cubic In$_4$Ir$_4$Gd$_{16}$O (F$\bar{4}$3m) by DFT-r2SCAN → net magnetic moment per formula unit 15.27 μB
rhombohedral FeCuO$_3$ (R$\bar{3}$) by r2SCANh → net magnetic moment per formula unit 3.0 μB
rhombohedral Re$_3$B (R$\bar{3}$c) by DFT-r2SCAN → net magnetic moment per formula unit 0.00 μB
CoRh2Pt9 (P4/mmm) by DFT-r2SCAN → net magnetic moment per formula unit 0.00 μB
trigonal ZrBaTeO$_6$ (P312) by DFT-r2SCAN → net magnetic moment per formula unit 0.00 μB
orthorhombic Al$_2$Cu$_3$Y (Cmmm) by DFT-r2SCAN → net magnetic moment per formula unit 0.00 μB
tetragonal Zn$_8$TeSe$_7$ (P$\bar{4}$m2) by DFT-r2SCAN → net magnetic moment per formula unit 0.00 μB
monoclinic GaZnFe (C2/m) by DFT-r2SCAN → net magnetic moment per formula unit 0.00 μB
trigonal VSi$_4$C$_5$ (P3m1) by r2SCAN+SOC (remark: another spin order may be lower) → net magnetic moment per formula unit 0.94 μB
D03 Fe$_3$Si by OFR2 → net magnetic moment per formula unit 5.0 μB
tetragonal MnCs$_3$F$_7$ (P4/mbm) by DFT-r2SCAN → net magnetic moment per formula unit 3.00 μB
tetragonal FeRbF$_4$ (P4/mmm) by DFT-HSE06 → net magnetic moment per formula unit 0.00 μB
rhombohedral Sr$_2$NH (R$\bar{3}$m) by DFT-r2SCAN → net magnetic moment per formula unit 0.00 μB
cubic OsK$_2$Br$_6$ by WC → net magnetic moment per formula unit 1.99 μB
orthorhombic CuF$_2$ (Cmce) by rMGGAC (remark: not the ground state) → net magnetic moment per formula unit 1.00 μB
triclinic NbLi$_5$O$_5$ (P$\bar{1}$) by DFT-r2SCAN → net magnetic moment per formula unit 0.00 μB
tetragonal Pb$_2$FeLiO$_6$ (I4/m) by DFT (LDA) (remark: another spin order may be lower) → net magnetic moment per formula unit 1.63 μB
monoclinic Cr$_6$Li$_5$O$_{12}$ (C2/c) by r2SCAN+U (remark: the magnetic order is undecided) → net magnetic moment per formula unit 0.00 μB
triclinic MoIrO$_5$ (P$\bar{1}$) by r2SCAN+rVV10 → net magnetic moment per formula unit 1.00 μB
tetragonal Cu$_2$Sc$_3$ (P4/mmm) by DFT-r2SCAN → net magnetic moment per formula unit 0.00 μB
trigonal Ti$_3$SBr$_7$ (P3m1) by r2SCAN+U+rVV10 → net magnetic moment per formula unit 3.00 μB
orthorhombic CoCrP (Pnma) by DFT-r2SCAN → net magnetic moment per formula unit 3.46 μB
orthorhombic Zn$_2$Cd$_2$PSeSBr (P222$_1$) by DFT-r2SCAN → net magnetic moment per formula unit 0.00 μB
trigonal Sm$_2$Te$_3$O$_{12}$ (P$\bar{3}$m1) by DFT-r2SCAN (remark: 4f moments left out) → net magnetic moment per formula unit 0.00 μB